DFT results

InGaAlSb3 (P3m1, trigonal) / DFT-PBE / unit cell volume: 386.4 Å³ / number of formula units Z: 2 / volume per atom: 32.20 Å³
Ca3YO4 (Cmmm, orthorhombic) / DFT-r2SCAN / unit cell volume: 219.7 Å³ / number of formula units Z: 2
ordered Ba0.5Sr4.5Be2TiN6 (P21/m, monoclinic) / DFT-r2SCAN / unit cell volume (56 atoms): 938.0 Å³
Be3MgO4 (I-42m, tetragonal) / PBEsol+U / unit cell volume (16 atoms): 127.5 Å³
Sc2Mg5In (Amm2) / DFT-r2SCAN / unit cell volume: 357.3 Å³ / number of atoms in the cell: 16 / volume per atom: 22.33 Å³
Na2SrBr4 (C2/m, monoclinic) / r²SCAN+D3(BJ)-ATM / unit cell volume: 443.7 Å³ / number of formula units Z: 2
UWN4 (P4/mmm, tetragonal) / DFT-PBEsol / unit cell volume (6 atoms): 64.36 Å³ / volume per atom: 10.73 Å³
VWO4 (C2/m) / r²SCAN+U / unit cell volume (24 atoms): 257.5 Å³
Mg2GeSiSb4 (I-4, tetragonal) / r²SCAN+D3(BJ)-ATM / unit cell volume: 486.4 Å³ / number of formula units Z: 2
CaMg4Sc (P-6m2, hexagonal) / MACE-MPA-0 (machine-learned potential) / unit cell volume: 310.3 Å³ / number of atoms in the cell: 12
Ca3Pd6NiP4 (C2/m) / DFT-PBE / unit cell volume: 469.3 Å³ / number of formula units Z: 2 / volume per atom: 16.76 Å³
TiWS3Te (P3m1, trigonal) / PBE+D3(BJ) / unit cell volume (Z = 1): 115.5 Å³
Mn2Mo (Fmmm, orthorhombic) / SevenNet-l3i5 (machine-learned potential) / unit cell volume (12 atoms): 152.0 Å³ / volume per atom: 12.67 Å³
A15 trichromium silicide / PET-OMAD-S (machine-learned potential) / unit cell volume: 89.04 Å³ / number of formula units Z: 2
KCuH2 (C2/m, monoclinic) / DFT-r2SCAN / unit cell volume: 251.2 Å³ / number of formula units Z: 4 / volume per atom: 15.70 Å³
LaP3O8 (Cm, monoclinic) / MACE-MPA-0 (machine-learned potential) / unit cell volume: 321.5 Å³ / number of formula units Z: 2 / volume per atom: 13.40 Å³